First-principles data

Calculations on tetragonal NaCsTe (space group P4/nmm, #129) with PBE+SOC yield a unit cell volume of 274.5 Å³ and a number of atoms in the cell of 6.
With PBE+D3(BJ), we obtain for orthorhombic AlB₇P₈ (space group Imm2, #44) a unit cell volume of 515.9 Å³, a number of formula units Z of 2 and a volume per atom of 16.12 Å³.
With PBE, we obtain for AlGaN2 (space group R3m) a unit cell volume (hexagonal axes) of 134.4 Å³ and a number of atoms in the cell of 12.
With vdW-DF-cx, we obtain for B2 ruthenium aluminide (space group Pm3̄m, #221) a unit cell volume (2 atoms) of 26.78 Å³.
Calculations on InPO4 (space group I41/amd) with HSE06 yield a unit cell volume (Z = 4) of 264.1 Å³ and a volume per atom of 11.00 Å³.
Calculations on monoclinic MgSbO₂Cl (space group P2₁/m, #11) with r²SCAN+rVV10 yield a unit cell volume of 160.1 Å³ and a number of atoms in the cell of 10.
With PBE, we obtain for MnP-type platinum monogermanide (space group Pnma, #62) a unit cell volume (Z = 4) of 134.9 Å³.
With r2SCAN, we obtain for rhombohedral InGaAsP (space group R3m, #160) a unit cell volume (hexagonal axes, 12 atoms) of 291.1 Å³ and a volume per atom of 24.26 Å³.